Calculated properties

Formula	Space group	Case	Theory	Remark	Result
CaSnIrO6	P-31c	at 300 K	DFT-r2SCAN	-	frequency below which heat is carried (50%) 67 cm-1; frequency below which heat is carried (90%) 140 cm-1
orthorhombic Nb2Rh3Pt	Cmmm, no. 65	-	DFT-r2SCAN	-	volume 15 Å³/atom
trigonal Ra3CdGe2O8	P-3m1, no. 164	-	DFT-r2SCAN	-	nearest neighbours (Ge–O) 1.72 Å; nearest neighbours (Cd–O) 2.30 Å; nearest neighbours (Ra–O) 2.55 Å
orthorhombic V11Pt	Immm, no. 71	-	DFT-r2SCAN	-	states at the Fermi level per eV per atom of its element (V 3d) 0.95; states at the Fermi level per eV per atom of its element (Pt 5d) 0.14
tetragonal calcium molybdenum oxide (CaMoO4)	I4_1/amd, no. 141	p-type conduction	HSE06+SOC	The holes are so heavy that they may hop rather than move in bands, which the calculation assumes	Seebeck coefficient at 300 K (doping 1e+18 per cm³) 778 μV/K; Seebeck coefficient at 300 K (doping 1e+19 per cm³) 580 μV/K; Seebeck coefficient at 300 K (doping 1e+20 per cm³) 382 μV/K; Seebeck coefficient at 300 K (doping 1e+21 per cm³) 192 μV/K
monoclinic Mg6Se5S	C2/m, no. 12	substitutional F impurity at the Se site, Wyckoff site 4g, x = 0, y = 0.33, z = 0, growth conditions minimizing the defect's E_form	r²SCAN with HSE06 band edges	-	formation energy with Fermi level in mid gap 0.28 eV
orthorhombic Ca2CuSn6	Amm2, no. 38	-	DFT-r2SCAN	-	formation energy -0.3 eV/atom
orthorhombic LaMg2NbN4	Pmn2_1, no. 31	-	DFT-r2SCAN	-	bulk modulus 114 GPa